According to r2SCAN with HSE06 band edges, a N-for-O substitution in AgMgAsO4 [I-4, #82] (chemical potential limit: equilibrium with host decomposition phases) (remark: further charges may be stable) has a ΔH_f (E_F = E_VBM + E_g/2) of 4.32 eV.

At the r²SCAN level, a Ti-for-Hf substitution in a-Hf2Si2N2O5 (⟨…⟩ over sites) (remark: the same calculation in HSE06 failed its lab check in oxides; a learned potential made the glass) shows an ε(1+/0) − E_v of 0.01 eV, an acceptor ionization energy (0/1-) of 2.47 eV and an ε(1-/2-) − E_v of 3.31 eV.

According to r²SCAN, a Co-for-Ni substitution in LaPdNi3B [P6/mmm, #191] (1 out of 18) has a D(E) averaged from about 0.4 eV below to about 0.4 eV above E_F of 0.428 states/eV per atom.

At the r²SCAN level, MgFe2Al9 [P6/mmm, #191] shows a shear elastic modulus of 58.5 GPa, a tensile modulus of 140 GPa, a lateral contraction ratio ν of 0.20, a D_calc of 3.28 g/cc, a B of 66.2 GPa and a Ranganathan–Ostoja-Starzewski anisotropy index of 1.7.

According to r2SCAN+rVV10, Ga3AsTeSe2 [Cm] has a calculated E_g^dir of 0.45 eV and a calculated electronic band gap E_g with SOC included of 0.40 eV.

At the HSE level, CdGaAlSSe3 [P1, #1] (-1% equibiaxial strain in (001)) shows a lowest zone-center optical phonon frequency (negative if imaginary) of 66.77 cm^-1.

According to PET-OMat-S (machine-learned potential), AuAl3In2Se8 [P-4] (remark: without LO-TO splitting) has a highest Γ-point phonon frequency of 370 cm^-1.

At the PBE+D3 level, CrB-type NbB [Cmcm] shows a heat of formation of -0.85 eV per atom.

According to r²SCAN, Y2RuIrGa4 [Amm2, #38] has a volume of 18.2 Å^3/atom.

According to r2SCAN+rVV10 with HSE06 band edges, a film of hexagonal InN(11-20) on cubic MgO(100) has a valence band offset of the film with respect to the substrate of 0.97 eV and a conduction band offset of the film with respect to the substrate of -5.04 eV. Experiment gives the interface of MgO with InN a valence band offset of 1.59 eV (in size, MgO(111) on InN, photoemission) and a conduction band offset of 5.54 eV (in size, MgO(111) on InN, photoemission).

At the PBE0-1/3 level, AgMgInTe3 [Cm, #8] shows a calculated direct gap E_g,dir of 2.295 eV.

According to r²SCAN, Th2NiB10 [Pbam, #55] has a DOS(E_F) (with SOC) of 0.27 per eV per atom.

According to r²SCAN, CaLaY2Co [P4/mmm, #123] has an unsigned quadrupole coupling constant (QCC) of La of 18.7 MHz, a position of the highest-frequency peak in the lanthanum NQR spectrum of 4.00 MHz, an Y-site V_zz of -11.8 ×10²¹ V/m², an Y quadrupolar asymmetry parameter η_Q of 0.18, a Co-site V_zz of 4.42 ×10²¹ V/m² and a Co quadrupolar asymmetry parameter η_Q of 0.00.

At the r²SCAN level, cubic calcium hexafluorozirconate [Fm-3m, #225] shows a lowest zone-center optical phonon frequency (negative if imaginary) of 18.17 cm^-1.

According to HSE, Ti4Si5Ge3 [Cm, #8] has a calculated bandgap energy of 0.00 eV.

According to r2SCAN+rVV10, FrK4I5 [Immm] has a convex hull distance ΔE_hull of 31 meV per atom, a D_calc of 3.61 g/cc and an E_form (SOC) of -1.660 eV per atom.

According to r²SCAN, Ti2GaN [P63/mmc] has a resistivity at 300 K with current parallel to a of 21 uOhm cm and a ρ (I ∥ c) at 300 K of 24 uOhm cm.

According to r2SCAN+rVV10, hexagonal RhTe(10-10) with a hexagonal Ru(0001) overlayer has a work of separation (WoS) of 2.40 J/m², a shortest distance across the interface of 2.52 angstrom and a Φ(film) − Φ(substrate) of 0.34 eV.

According to GGA-PBEsol, the (001) surface of BaSr2Pd [Cmcm] (10.4 Å film) has a γ_surf of 0.40 J/m².

At the r2SCAN+rVV10 level, Bi3ScS6 [R-3, #148] shows a heat of formation of -0.83 eV per atom.

According to r2SCAN+U, NiSbO4 [Imma] has an electron density-of-states effective mass of 5.4 mₑ, an effective density of states for electrons at T = 300 K of 3.2e+20 cm⁻³, a splitting between the lowest CB and the next like-spin CB of 0.00 eV, an opposite-spin CB edge relative to the overall CB minimum of 1.52 eV, an effective mass of a hole (m*_h) of 1.9 mₑ and a valence band DOS mass of 1.3 mₑ.

According to r2SCAN+U, Tl2InMoF6 [Pmmn, #59] has a convex hull distance ΔE_hull of 51 meV per atom, a D_calc of 5.95 g/cc and an E_form (SOC) of -2.222 eV per atom.

According to r2SCAN+rVV10, Cd(0001) bonded to WSi2(001) has an interfacial cleavage energy of 1.56 J/m², an adhesion work (no more than twice the surface energy of the metal) of 0.92 J/m², a θ_c of 0 deg and a separation between the metal and substrate slabs of 2.53 angstrom.

At the r2SCAN+U level, Li2CdFeF6 [P1, #1] shows a net spin moment of 0.40 μB/atom.

At the r2SCAN+rVV10 level, RbAgBiCl6 [C2, #5] shows a spacing between the uppermost valence band and the next one of like spin of 0.14 eV.

At the r²SCAN level, Cu3S2 [Cm] shows a minimum Cu–S interatomic distance of 2.23 angstrom.

At the r²SCAN level, YMgGa2 [P4/mmm, #123] shows an Y-site V_zz of -2.48 ×10²¹ V/m², an Y quadrupolar asymmetry parameter η_Q of 0.00, a Mg-site V_zz of 0.54 ×10²¹ V/m², a Mg quadrupolar asymmetry parameter η_Q of 0.00, an unsigned quadrupole coupling constant (QCC) of Mg of 2.58 MHz and a position of the highest-frequency peak in the magnesium NQR spectrum of 0.775 MHz.

At the r²SCAN level, Sc2ReB6 [Pbam, #55] shows a bulk modulus B of 234 GPa.

At the HSE06 + SOC level, hole transport in NZP-type calcium titanium phosphate (remark: The holes are so heavy that they may hop rather than move in bands, which the calculation assumes) shows a S at carrier concentration 1e+18 cm⁻³ and T = 300 K of 795 μV K⁻¹, a S at carrier concentration 1e+19 cm⁻³ and T = 300 K of 596 μV K⁻¹, a S at carrier concentration 1e+20 cm⁻³ and T = 300 K of 397 μV K⁻¹ and a S at carrier concentration 1e+21 cm⁻³ and T = 300 K of 194 μV K⁻¹.

According to HSE06 + SOC, the junction between Ge and ZnSe0.8125Te0.1875 on Ge(110) (remark: this method failed a lab check: barrier for electrons) has a conduction band offset of the second layer with respect to the first layer of 0.142 eV.

According to r2SCAN + SOC, MnFe5Ge3 [P-31m, #162] has a spin magnetization of 1.17 T.

According to rev-vdW-DF2, As4SO7 [P-1, #2] (at the lattice parameters of P4SO7) (remark: doubtful) has a hole effective mass (harmonic mean over directions) of 1.440 mₑ.